Crystal	Space group	Case	Method	Result	experiment
SrC6	P63/mmc	-	r2SCAN meta-GGA	energy above the convex hull 0.0 meV atom⁻¹; cohesion energy 6.86 eV atom⁻¹; density of states at the Fermi level 0.23 per eV per atom; unrenormalized Sommerfeld coefficient γ0 3.71 mJ/(mol K²); ρ 3.33 g cm⁻³	-
Zn4MnSe5	R3m, no. 160	-	r2SCAN meta-GGA	vibrational entropy S_vib at T = 50 K 50 J/(mol K); vibrational entropy S_vib at T = 100 K 136 J/(mol K); vibrational entropy S_vib at T = 200 K 274 J/(mol K); vibrational entropy S_vib at T = 298 K 365 J/(mol K); vibrational entropy S_vib at T = 600 K 535 J/(mol K); vibrational entropy S_vib at T = 1000 K 661 J/(mol K)	-
KMn(CO3)F	P-6c2, no. 188	-	r2SCAN+U	isochoric heat capacity CV at T = 50 K 33.6 J/(mol K); isochoric heat capacity CV at T = 100 K 73.5 J/(mol K); isochoric heat capacity CV at T = 200 K 109.2 J/(mol K); isochoric heat capacity CV at T = 298 K 126.0 J/(mol K); isochoric heat capacity CV at T = 600 K 152.6 J/(mol K); isochoric heat capacity CV at T = 1000 K 164.5 J/(mol K)	-
SrAg2GaAl	P4/nmm	-	r2SCAN meta-GGA	energy above the convex hull 84 meV atom⁻¹; cohesion energy 3.06 eV atom⁻¹; density of states at the Fermi level 0.49 per eV per atom; unrenormalized Sommerfeld coefficient γ0 5.80 mJ/(mol K²); ρ 6.03 g cm⁻³	-
Cu5Al	-	(10-10)-cut slab, t_film ≈ 8 Å, surface ∥ parent {11-20}_hex, Co replacing the outermost Cu	PBEsol+DMFT	Sommerfeld coefficient 122.88 mJ/(mol K²)	-
Sc2PtGa	P4/mmm, no. 123	-	r2SCAN meta-GGA	energy above the convex hull 44 meV atom⁻¹; cohesion energy 5.14 eV atom⁻¹; density of states at the Fermi level 0.38 per eV per atom; unrenormalized Sommerfeld coefficient γ0 3.60 mJ/(mol K²); ρ 8.10 g cm⁻³; spin-orbit-corrected formation energy per atom -0.981 eV atom⁻¹	-
Zr2MnFe	P4/mmm, no. 123	-	r2SCAN meta-GGA	energy above the convex hull 138 meV atom⁻¹; cohesion energy 4.82 eV atom⁻¹; density of states at the Fermi level 1.16 per eV per atom; unrenormalized Sommerfeld coefficient γ0 10.92 mJ/(mol K²); ρ 6.84 g cm⁻³	-
yttrium monotelluride (YTe)	P6_3/mmc, no. 194	-	r2SCAN+rVV10	energy above the convex hull 19 meV atom⁻¹; cohesion energy 4.98 eV atom⁻¹; density of states at the Fermi level 0.63 per eV per atom; unrenormalized Sommerfeld coefficient γ0 2.96 mJ/(mol K²); ρ 6.13 g cm⁻³; spin-orbit-corrected formation energy per atom -1.550 eV atom⁻¹	-
rock-salt tantalum monocarbide	-	-	r2SCAN with the coupling to phonons	r2SCAN Sommerfeld coefficient 2.76 mJ/(mol K²)	Sommerfeld coefficient 3.2 mJ/(mol K²) (nearly stoichiometric, composition closest to 1:1)
Fe3C-type Pt3Si	-	-	r2SCAN meta-GGA	vibrational entropy S_vib at T = 50 K 24.4 J/(mol K); vibrational entropy S_vib at T = 100 K 62.8 J/(mol K); vibrational entropy S_vib at T = 200 K 116.8 J/(mol K); vibrational entropy S_vib at T = 298 K 153.2 J/(mol K); vibrational entropy S_vib at T = 600 K 220.4 J/(mol K); vibrational entropy S_vib at T = 1000 K 270.8 J/(mol K)	-
PtPS4	P-1	-	r2SCAN+rVV10	energy above the convex hull 126 meV atom⁻¹; cohesion energy 3.88 eV atom⁻¹; density of states at the Fermi level 0.60 per eV per atom; unrenormalized Sommerfeld coefficient γ0 8.40 mJ/(mol K²); ρ 4.08 g cm⁻³; spin-orbit-corrected formation energy per atom -0.210 eV atom⁻¹	-
Ce2ThN3	P-3m1, no. 164	-	r2SCAN meta-GGA	energy above the convex hull 4 meV atom⁻¹; cohesion energy 6.43 eV atom⁻¹; density of states at the Fermi level 0.75 per eV per atom; unrenormalized Sommerfeld coefficient γ0 10.62 mJ/(mol K²); ρ 9.07 g cm⁻³; spin-orbit-corrected formation energy per atom -1.724 eV atom⁻¹	-